Simulation summary

| crystal | space group | functional | result |
|---|---|---|---|
| YRh2Zn3 | No. 63 | r2SCAN meta-GGA | interband ε2 (0.5 eV) 58; interband ε2 (0.75 eV) 52; interband ε2 (1 eV) 30; interband ε2 (1.25 eV) 24; interband ε2 (1.5 eV) 19; interband ε2 (2 eV) 18 |
| Sc4Pd2PtAg | R-3m | r2SCAN meta-GGA | field gradient Vzz (Pd) -0.77 ×10²¹ V/m²; field gradient's asymmetry (Pd) 0.00; quadrupole coupling size (Pd) 12.3 MHz; highest NQR line (Pd) 3.68 MHz; field gradient Vzz (Ag) -1.19 ×10²¹ V/m²; field gradient's asymmetry (Ag) 0.00 |
| TmNiGa4 | No. 63 | r2SCAN meta-GGA | mean Bader basin volume (Tm) 15.6 Å³; mean Bader basin volume (Ni) 14.4 Å³; mean Bader basin volume (Ga) 17.1 Å³ |
| Ca2Cu5Al5 | No. 47 | r2SCAN meta-GGA | resistivity rise at 300 K 0.38 % per K; resistivity at 77 K 1.8 μΩ cm; resistivity of 8nm wire along best of three axes at 300 K 18 μΩ cm; current weighted mean free path at 300 K 11 nm; Drude lifetime at 300 K 14 fs; electronic thermal conductivity by Wiedemann Franz at 300 K 55 W/(m K) |